DFT results

Ca3CrN3 in Cmcm was studied in r2SCAN, where its entropy of lattice vibrations at 50 K equals 5.6 J/(mol K), its entropy of lattice vibrations at 100 K equals 30.1 J/(mol K), its entropy of lattice vibrations at 200 K equals 92.4 J/(mol K), its entropy of lattice vibrations at 298 K equals 144.2 J/(mol K), its entropy of lattice vibrations at 600 K equals 252.0 J/(mol K) and its entropy of lattice vibrations at 1000 K equals 337.4 J/(mol K).

MgNi2In in No. 225 was studied in a learned potential, quasi-harmonic to first order, at constant pressure, on a structure that the potential relaxed and DFT didn't, where its Cp at room temperature (MLIP) equals 96.0 J/(mol K).

melt-quenched amorphous Si0.56Zr0.23Sr0.16Mg0.05O0.648N0.761 was studied in r2SCAN+rVV10 (remark: a learned potential made the glass), where its vibrational entropy S_vib at room temperature equals 1.89 k_B per atom and its zero-point vibrational energy (ZPVE) equals 89.8 meV per atom.

Within r2SCAN, Mg6ZnIn12 in No. 148 is found to have an energy above the convex hull of 70 meV per atom, an E_coh of 2.17 eV per atom, a Fermi-level density of states of 0.42 per eV per atom, a bare Sommerfeld coefficient of 18.6 mJ/(mol K²) and a volumetric mass density of 5.80 g/cm^3.

Mg11Pd4In9 in No. 65 was studied in r2SCAN, where its energy above the convex hull equals 6 meV per atom, its E_coh equals 2.72 eV per atom, its Fermi-level density of states equals 0.29 per eV per atom, its bare Sommerfeld coefficient equals 16.3 mJ/(mol K²) and its volumetric mass density equals 5.85 g/cm^3.

NiCuBi2 in No. 164 was studied in r2SCAN, where its energy above the convex hull equals 59 meV per atom, its E_coh equals 3.22 eV per atom, its Fermi-level density of states equals 0.39 per eV per atom, its bare Sommerfeld coefficient equals 3.64 mJ/(mol K²), its volumetric mass density equals 11.05 g/cm^3 and its heat of formation with spin-orbit effects included equals 0.107 eV per atom.

AgZnPS4 in No. 33 was studied in r2SCAN, where its constant-volume heat capacity at 50 K equals 46.2 J/(mol K), its constant-volume heat capacity at 100 K equals 88.9 J/(mol K), its constant-volume heat capacity at 200 K equals 133.7 J/(mol K), its constant-volume heat capacity at 298 K equals 152.6 J/(mol K), its constant-volume heat capacity at 600 K equals 168.0 J/(mol K) and its constant-volume heat capacity at 1000 K equals 172.2 J/(mol K).

CaMg2Ni in No. 63 was studied in r2SCAN, where its energy above the convex hull equals 43 meV per atom, its E_coh equals 2.64 eV per atom, its Fermi-level density of states equals 0.64 per eV per atom, its bare Sommerfeld coefficient equals 6.04 mJ/(mol K²) and its volumetric mass density equals 2.80 g/cm^3.

Within PBEsol+DMFT, NbAu in Pmma is found to have a Sommerfeld coefficient γ of 3.804 mJ/(mol K²).

AuF4 in No. 43 was studied in r2SCAN, where its entropy of lattice vibrations at 50 K equals 19.5 J/(mol K), its entropy of lattice vibrations at 100 K equals 50.0 J/(mol K), its entropy of lattice vibrations at 200 K equals 101.0 J/(mol K), its entropy of lattice vibrations at 298 K equals 140.0 J/(mol K), its entropy of lattice vibrations at 600 K equals 219.0 J/(mol K) and its entropy of lattice vibrations at 1000 K equals 280.5 J/(mol K).

Si5O(PO4)6 in R-3 was studied in r2SCAN, where its constant-volume heat capacity at 50 K equals 40 J/(mol K), its constant-volume heat capacity at 100 K equals 148 J/(mol K), its constant-volume heat capacity at 200 K equals 364 J/(mol K), its constant-volume heat capacity at 298 K equals 515 J/(mol K), its constant-volume heat capacity at 600 K equals 742 J/(mol K) and its constant-volume heat capacity at 1000 K equals 832 J/(mol K).

K2Pd3Ag in No. 166 was studied in r2SCAN, where its energy above the convex hull equals 0.0 meV per atom, its E_coh equals 2.90 eV per atom, its Fermi-level density of states equals 0.31 per eV per atom, its bare Sommerfeld coefficient equals 4.32 mJ/(mol K²) and its volumetric mass density equals 6.74 g/cm^3.

Ni3Pt4In in No. 51 was studied in r2SCAN, where its energy above the convex hull equals 75 meV per atom, its E_coh equals 5.08 eV per atom, its Fermi-level density of states equals 0.66 per eV per atom, its bare Sommerfeld coefficient equals 12.48 mJ/(mol K²), its volumetric mass density equals 15.56 g/cm^3 and its heat of formation with spin-orbit effects included equals -0.174 eV per atom.

K2Li2CuPdS4 in Cm was studied in PBEsol+DMFT, where its Sommerfeld coefficient γ equals 6.63 mJ/(mol K²).

TiPt2 in Immm was studied in r2SCAN, where its energy above the convex hull equals 43 meV per atom, its E_coh equals 6.29 eV per atom, its Fermi-level density of states equals 0.57 per eV per atom, its bare Sommerfeld coefficient equals 4.02 mJ/(mol K²), its volumetric mass density equals 15.9 g/cm^3 and its heat of formation with spin-orbit effects included equals -0.922 eV per atom.

Within r2SCAN, Pd2Au2Zn7 in No. 12 is found to have an energy above the convex hull of 94 meV per atom, an E_coh of 2.55 eV per atom, a Fermi-level density of states of 0.26 per eV per atom, a bare Sommerfeld coefficient of 6.7 mJ/(mol K²), a volumetric mass density of 10.34 g/cm^3 and a heat of formation with spin-orbit effects included of -0.252 eV per atom.